Hole carriers in NaBaBO3 in C2/m was studied in HSE06 with spin–orbit coupling (remark: The holes are so heavy that they may hop rather than move in bands, which the calculation assumes), where its Seebeck coefficient at 600 K (doping 1e+18 per cm³) equals 804 μV/K, its Seebeck coefficient at 600 K (doping 1e+19 per cm³) equals 606 μV/K, its Seebeck coefficient at 600 K (doping 1e+20 per cm³) equals 408 μV/K and its Seebeck coefficient at 600 K (doping 1e+21 per cm³) equals 215 μV/K.
LaBi(100) [Fm-3m] on HfSiO4(110) [I41/amd] was studied in r2SCAN+rVV10 with HSE06 band edges (remark: this method failed a lab check: a barrier's change between two metals on one substrate), where its electron barrier equals 1.64 eV and its hole barrier equals 5.65 eV.
RuInSn in P4/mbm (1 + 1 superlattice) was studied in AM05 (remark: doubtful: it includes the strain energy of another functional's geometry), where its formation energy equals -0.11 eV per atom.
Nb3Al2C in P4132 was studied in DFT-r2SCAN, where its nearest neighbours (Nb–C) equals 2.22 Å and its nearest neighbours (Al–Al) equals 2.62 Å.
Within r2SCAN+SOC, Cu3Se2 in R32 (at 8 GPa) is found to have a density of states within about 0.2 eV of the Fermi level of 0.778 states/eV per atom.
SrCaRhZn in R3m was studied in r2SCAN+rVV10, where its unscreened plasma energy of free electrons equals 4.16 eV, its least unscreened plasma energy over polarisations equals 3.90 eV, its lowest plasmon equals 6.67 eV, its plasmonic quality −ε1/ε2 at 633 nm equals 0.33, its sunlight absorbed by an opaque piece equals 42 % and its daylight through a 10 nm film equals 41 %.
Within vdW-DF, a nanosheet of Pd3V2S8 in P-3m1 (1 layer) is found to have a surface electron affinity of 5.10 eV.
Within r2SCAN+rVV10, KTc2O2F9 in P2/c is found to have a field gradient Vzz (K) of -0.24 ×10²¹ V/m², a field gradient's asymmetry (K) of 0.25, a quadrupole coupling size (K) of 0.356 MHz, a highest NQR line (K) of 0.180 MHz, a field gradient Vzz (Tc) of 19.2 ×10²¹ V/m² and a field gradient's asymmetry (Tc) of 0.06.